Simulation summary

GGA-PBEsol gives B3Al2P4As (space group R3m) a volume of the conventional unit cell (hexagonal axes) of 452.1 Å³ and a number of formula units Z of 3.
GGA-PBEsol gives MgHf2B6 (space group R-3m) a unit-cell volume (hexagonal axes, 27 atoms) of 261.7 Å³.
BEEF-vdW gives Ni2Co (space group P-3m1) a conventional cell volume of 33.09 Å³ and a number of atoms in the cell of 3.
GFN1-xTB (tight binding) predicts that Al5Ga2P7 (space group R3m) has a unit cell volume (hexagonal axes, Z = 3) of 911.6 Å³ and a volume per atom of 21.70 Å³.
GGA-PBE gives ordered Na0.5Li0.5S (space group P3m1) a unit cell volume (16 atoms) of 317.8 Å³.
PET-OMat-S (machine-learned potential) predicts that zinc-blende MgSe has a volume of the conventional unit cell of 215.9 Å³, a number of atoms in the cell of 8 and a volume per atom of 26.99 Å³.
r2SCAN+D3(BJ) gives HgB2Si8N8 (space group P-3m1) a cell volume of 355.6 Å³ and a number of formula units Z of 1.
MACE-MPA-0 (machine-learned potential) predicts that W2Zr (space group Fd-3m) has a unit-cell volume of 451.6 Å³ and a number of formula units Z of 8.
r²SCAN predicts that InCu2AgPd2 (space group P-6m2) has a unit-cell volume (Z = 1) of 91.25 Å³.
HSE predicts that SrInClBr2 (space group P21/m) has a volume of the conventional unit cell (10 atoms) of 355.8 Å³ and a volume per atom of 35.58 Å³.
r²SCAN gives MnZrGe (space group P-62m) a volume of the conventional unit cell of 154.5 Å³, a number of formula units Z of 3 and a volume per atom of 17.17 Å³.
rev-vdW-DF2 gives beta-SnSe a cell volume V of 214.3 Å³ and a number of formula units Z of 4.
GGA-PBEsol predicts that ordered CsUO3Br0.5Cl0.5 (space group Pm) has a volume of the unit cell (12 atoms) of 275.9 Å³ and a volume per atom of 22.99 Å³.
r²SCAN gives KMnCrF6 (space group F-43m) a unit cell volume of 513.4 Å³ and a number of atoms in the cell of 36.
revPBE gives CsCl-type NiTi a cell volume of 27.76 Å³, a number of formula units Z of 1 and a volume per atom of 13.88 Å³.
r²SCAN gives InCu3Sb2 (space group I4/mmm) a unit cell volume of 234.9 Å³ and a number of atoms in the cell of 12.
HSE predicts that AlCo3Y2 (space group R-3m) has a unit cell volume (hexagonal axes, Z = 3) of 281.3 Å³.
r²SCAN predicts that Zn2Ga2Bi (space group I4/mmm) has a unit cell volume of 195.2 Å³, a number of formula units Z of 2 and a volume per atom of 19.52 Å³.
GGA-PBEsol predicts that PtHgF6 (space group R-3) has a conventional cell volume (hexagonal axes, 24 atoms) of 341.5 Å³.
GGA-PBE gives NiAs2O6 (space group P-31m) a cell volume V of 91.35 Å³ and a number of formula units Z of 1.
r²SCAN gives Si-I a volume of the unit cell of 161.0 Å³ and a number of atoms in the cell of 8.
HSE06+D3 gives InNHF (space group Pmn2_1) a unit cell volume (Z = 2) of 88.32 Å³.
r²SCAN predicts that GaAgV4C2 (space group P-6m2) has a unit cell volume (Z = 1) of 97.06 Å³.
r2SCAN+rVV10 predicts that Hg3Br5F (space group P-1) has a unit cell volume (Z = 2) of 532.3 Å³.